First-principles data

r2SCAN run on Y2ZnGe3 (Pnma) finished: cell volume V = 502.6 Å³, number of atoms in the cell = 24, volume per atom = 20.94 Å³
MACE-MPA-0 (machine-learned potential) run on V2Co2RhPt (Pm) finished: unit cell volume (6 atoms) = 77.72 Å³
rSCAN run on 2H-AlN finished: volume of the unit cell = 41.62 Å³, number of formula units Z = 2, volume per atom = 10.41 Å³
r2SCAN+U run on Na8Li9Fe4O16 (P1) finished: volume of the conventional unit cell = 418.5 Å³, number of formula units Z = 1
r2SCAN run on CaBi2TeSe3 (R3m) finished: cell volume V (hexagonal axes) = 1285 Å³, number of atoms in the cell = 42
r2SCAN+rVV10 run on GdPtCu2Zn2 (C2221) finished: volume of the unit cell = 357.1 Å³, number of atoms in the cell = 24
PET-MAD-S 1.6 (machine-learned potential) run on Sc5Au4In (P4/mmm) finished: conventional cell volume = 201.1 Å³, number of atoms in the cell = 10
PET-MAD-S 1.6 (machine-learned potential) run on InGa2BAs4 (R3m) finished: volume of the unit cell (hexagonal axes) = 522.7 Å³, number of formula units Z = 3
PBEsol run on Ag5Sn (R32) finished: cell volume (hexagonal axes, Z = 3) = 316.4 Å³
HSE06 run on KInS2 (P3m1) finished: unit cell volume = 104.8 Å³, number of atoms in the cell = 4
MACE-MPA-0 (machine-learned potential) run on Na2ZnSnSe4 (I-42m) finished: unit cell volume = 405.2 Å³, number of formula units Z = 2
r2SCAN+rVV10 run on YAl3Cl12 (P3112) finished: cell volume V (48 atoms) = 1419 Å³, volume per atom = 29.56 Å³
r2SCAN+rVV10 run on Sn2TiS3Te3 (P3m1) (remark: doubtful: two programs disagree under rev-vdW-DF2) finished: cell volume (Z = 1) = 237.6 Å³, volume per atom = 26.40 Å³
r2SCAN run on GeSi5 (P31m) finished: volume of the conventional unit cell = 245.8 Å³, number of atoms in the cell = 12
PBE run on 2H-WSe2 finished: unit cell volume = 145.6 Å³, number of atoms in the cell = 6, volume per atom = 24.27 Å³
PET-OMat-S (machine-learned potential) run on Zn5CdSe6 (P31m) finished: conventional cell volume = 295.1 Å³, number of atoms in the cell = 12
PET-OMAD-S (machine-learned potential) run on InAlPAs (Pmm2) finished: conventional cell volume = 96.13 Å³, number of formula units Z = 1, volume per atom = 24.03 Å³
r2SCAN run on La3MnFeS7 (P63) finished: cell volume V (Z = 2) = 549.1 Å³
MS2 run on CaAuGaAl2 (I4mm) finished: unit cell volume (Z = 2) = 198.1 Å³
PBEsol run on MgO (Fm-3m) finished: unit cell volume (Z = 4) = 74.86 Å³
PBEsol run on HfAuAg4 (F-43m) finished: unit cell volume = 421.4 Å³, number of formula units Z = 4, volume per atom = 17.56 Å³
PET-OMat-S (machine-learned potential) run on Pd8Cd3Ga (P1) finished: unit cell volume (Z = 1) = 197.0 Å³
SevenNet-l3i5+D3(BJ) (machine-learned potential) run on Cu4LaSb3O4S2Se2 (I4mm) finished: unit cell volume (Z = 2) = 508.4 Å³, volume per atom = 15.89 Å³
LDA run on Ga2Al3P2As3 (R3m) finished: unit-cell volume (hexagonal axes, 30 atoms) = 644.3 Å³, volume per atom = 21.48 Å³